Simulation summary

[r2SCAN+rVV10] rhombohedral K3Se8Y3Zr [R-3m]: field gradient Vzz (Zr) = 0.27 ×10²¹ V/m², field gradient's asymmetry (Zr) = 0.00, quadrupole coupling size (Zr) = 1.16 MHz, highest NQR line (Zr) = 0.347 MHz
[r2SCAN+DMFT at 600 K with a fixed double counting] monoclinic Fe4LiN4 [P21/m]: magnetic ions' share of the states at the poorer edge of the gap by DMFT, taken as 0 if there is no gap or a wide band sets it = 0.00 %
[DFT (PBEsol)] LiVS2 [R3m], temperature: 300: lattice thermal conductivity along c at 300 K by the Boltzmann equation in PBEsol = 3.67 W/(m K)
[r2SCAN meta-GGA] orthorhombic GaO5RhSr2 [Cmc21]: energy of formation = -2.22 eV/atom
[r2SCAN meta-GGA] orthorhombic Ga2MnO4 [Imma]: largest atomic moment = 4.11 μB, magnetisation = 0.00 T, lead of parallel spins over the best other order = -58 meV per magnetic atom; vs measured: Ga2MnO4 (cubic, Fd-3m): ordered moment 3.6 μB (for Mn, 4.2 K)
[r2SCAN+rVV10] Ga2O3-SiO2-WO3 glass (molar ratio 34.2:38.9:26.8) (remark: a learned potential made the glass): mean Born charge (Ga) = 2.95 e, mean Born charge (O) = -1.74 e, mean Born charge (Si) = 3.33 e, mean Born charge (W) = 4.54 e
[SevenNet-l3i5 (machine-learned potential)] V2CrW [Imm2]: volume = 13.6 Å³/atom
[r2SCAN meta-GGA] tetragonal CuMnScSi2 [I-4m2]: elastic constant (C11) = 181 GPa, elastic constant (C12) = 65.6 GPa, elastic constant (C13) = 80.2 GPa, elastic constant (C33) = 210 GPa, elastic constant (C44) = 63.7 GPa, elastic constant (C66) = 61.0 GPa